DFT results

KFeBP2O8(OH) [P21/c] was studied in r²SCAN+U shifted to the HSE06 gap, where its refractive index at 589 nm for light polarized along b equals 1.64, its real part of the refractive index at 589 nm with the electric field 6° off the a axis equals 1.66 and its index of refraction at 589 nm almost perpendicular to the ab-plane equals 1.68.

ordered Ba0.5Sr0.5O2 [C2/m] was studied in r2SCAN, where its elastic stiffness constant C44 equals 31.6 GPa, its elastic stiffness constant C55 equals 29.2 GPa, its elastic stiffness constant C66 equals 36.3 GPa, its elastic stiffness constant C15 equals -7.3 GPa, its elastic stiffness constant C25 equals 1.7 GPa and its elastic stiffness constant C35 equals 11.7 GPa.

an Al3Sc (111)/delafossite-type PdCoO2 (01−12) stack was studied in r²SCAN+rVV10 (remark: this method failed its lab check), where its interfacial cleavage energy equals 3.05 J/m², its work of adhesion Wad (at most 2γ_metal) equals 3.00 J/m² and its contact angle (CA) equals 0 °.

Within r²SCAN+rVV10, the (10-10) surface of ZrNi2Be3 [P6/mmm] is found to have a γ_surf of 2.61 J/m².

Within HSE06, Ag substituting for Mg (9-fold site) in Mg2AuGa2 [C2/m] (1 in 12) (remark: doubtful: it includes the strain energy of another functional's geometry) is found to have an energy of substitution of 0.69 eV.

C4H8N10O8 [P-1] was studied in vdW-DF3-opt2, where its calculated band gap Eg equals 2.63 eV.

Within r2SCAN, Ba3FeWN5 [C2/m] is found to have a ΔEf of -0.88 eV atom⁻¹.

Within r2SCAN, CaZrSiO5(110) surface [C2/c] (top layer O, then CaSiO, O and O) is found to have a γ_surf of 1.40 J/m².

NaFeN [P21/c] was studied in HSE06, where its calculated band gap Eg equals 2.27 eV.

Mobile electrons in Mg3In2S6 [R3] was studied in r²SCAN + spin-orbit coupling, where its (S²σ/τ)_max at T = 300 K equals 2.2 ×10¹⁰ W/(m K² s), its (S²σ/τ)_max at T = 600 K equals 5.8 ×10¹⁰ W/(m K² s) and its (S²σ/τ)_max at T = 900 K equals 10 ×10¹⁰ W/(m K² s).

Ir3ZnAl2 [P4/mmm] was studied in r2SCAN, where its electric field gradient (EFG) Vzz at zinc nuclei equals 0.41 ×10²¹ V/m², its EFG asymmetry parameter η at the Zn site equals 0.00, its size of the Zn NMR quadrupolar coupling CQ equals 1.20 MHz, its highest nuclear quadrupole resonance frequency of zinc equals 0.359 MHz and its electric field gradient (EFG) Vzz at aluminum nuclei equals 0.01 ×10²¹ V/m².

Sr2In3 [Cmce] was studied in r2SCAN, where its free-carrier plasma energy without interband screening equals 3.30 eV, its minimum principal-axis bare plasma energy ħω_p,min equals 2.09 eV, its energy of the lowest plasmon mode equals 10.27 eV, its negative of the ratio of the real to the imaginary part of the permittivity at 633 nm equals 0.28, its solar-weighted absorptance of an optically thick sample equals 39 % and its visible light transmission (VLT) through a 10 nm film equals 29 %.

Free holes in AuSnAs [C2] was studied in HSE06 + spin-orbit coupling, where its max. power factor/τ (Seebeck magnitude ≥ 100 μV/K, T = 300 K) equals 7.4 ×10¹⁰ W/(m K² s) and its max. power factor/τ (Seebeck magnitude ≥ 100 μV/K, T = 600 K) equals 32 ×10¹⁰ W/(m K² s).

Li3AgCl4 [R3m] (+2% biaxial strain in the (0001) plane) was studied in evGW@r²SCAN, where its calculated smallest direct gap equals 5.982 eV.

MgNiAs2O7 [P21/c] was studied in r²SCAN+U, where its G equals 52 GPa and its Young modulus equals 135 GPa.

Within HSE06, a neutral Ti-on-Ta antisite (site 3 of 4) in Ti3Ta4NbC4 [P3m1] (48-atom cell) is found to have a DOS within ~0.4 eV of EF of 0.449 states/eV per atom.

The (10-10) surface of Eu4OBr6 [P63mc] (ending in Br over 2 Br) was studied in r²SCAN+rVV10, where its γ_surf equals 0.33 J/m².

Within r2SCAN, Sr2BiAmO6 [P21/c] is found to have a size of the Bi NMR quadrupolar coupling CQ of 48.1 MHz and a highest nuclear quadrupole resonance frequency of bismuth of 7.72 MHz.

Hf2PtSe3Te3 [Cm] (-3% uniaxial strain along [010], other dimensions held) was studied in r²SCAN+D3(BJ), where its elastic strain energy equals 8.880 meV/atom and its uniaxial normal stress (compression negative) equals -3.611 GPa.

Within r2SCAN, Sc3Pd2In [P4/mmm] is found to have an ε1 at 633 nm of -3.1 and an imaginary dielectric function ε2(633 nm) of 13.

Within r2SCAN, PrPd4Sb2(310) surface [P42/mnm] is found to have a γ_surf of 1.13 J/m².

Within r2SCAN, NaCuPu2O8 [P-1] is found to have a DOS at EF with SOC of 0.06 per eV per atom.

CdHgZn2Te2Se2 [P2] was studied in Stillinger-Weber (force field), where its GH equals 24.77 GPa, its Hill-averaged Young's modulus equals 65.14 GPa, its highest zone-center phonon frequency of the computed cell equals 295.1 cm-1, its ΔH_mix relative to CdHgZn2Se4 (P-42m) and CdHgZn2Te4 (P-42m) equals 12.82 meV/atom, its Hill-averaged Poisson ratio equals 0.315 and its vL (polycrystal) equals 3.803 km s⁻¹.

Within r²SCAN+U, La2MnO5 [P21/c] is found to have an elastic stiffness constant C11 of 159 GPa, an elastic stiffness constant C12 of 89.4 GPa, an elastic stiffness constant C13 of 127 GPa, an elastic stiffness constant C22 of 206 GPa, an elastic stiffness constant C23 of 95.2 GPa and an elastic stiffness constant C33 of 285 GPa.

La2FeAlO6 [I4/m] ((001) in-plane biaxial strain of +3%) was studied in HISS (remark: not the ground state), where its net magnetic moment μ equals 0.50 μB per atom.

Within HSE06, RbBeCrTe3 [Cmcm] is found to have a calculated band gap Eg of 0.00 eV.

Within r²SCAN+rVV10, C2H5LiO2 [Pbca] is found to have a hull distance of 166 meV/atom, a cohesive energy (E_coh) of 4.18 eV atom⁻¹ and a ρ of 1.45 g cm⁻³.

Rh3PtGa2 [P2/m] (+2% biaxial strain in the (001) plane) was studied in r2SCAN, where its lattice parameter a equals 4.627 Å, its unit-cell parameter b equals 2.908 Å, its c lattice constant equals 6.449 Å, its ρ equals 12.46 g cm⁻³, its average distance from each atom to its closest neighbor equals 2.558 Å and its min. Pt–1NN distance equals 2.626 Å.

Within r²SCAN+rVV10 shifted to the HSE06 gap, Rb2Y2Te3Se [P3m1] is found to have a calculated excess of the optical onset over the energy gap of 0.97 eV, a direct absorption onset at α = 10 μm⁻¹ of 2.97 eV, a direct absorption coefficient at 589 nm of 0.00 per μm and a theoretical maximum power conversion efficiency of a 0.5 μm thick solar cell from direct absorption of 3.7 %.

Zr2Nb4Mn7(01-12) surface [R-3m] (nonmagnetic calculation) was studied in PBEsol, where its γ_surf equals 2.95 J/m².

Neutral Ac_i in NaAcTe2 [R-3m] (28-atom simulation cell, with respect to the elemental phases) was studied in PBEsol (remark: doubtful: a label or description may not fit the structure that was computed), where its ΔEf equals 0.50 eV.

Within r2SCAN, TiSnO4 [I41md] is found to have a nearest-neighbour Ti–O distance of 1.95 Å and a nearest-neighbour Sn–O distance of 2.03 Å.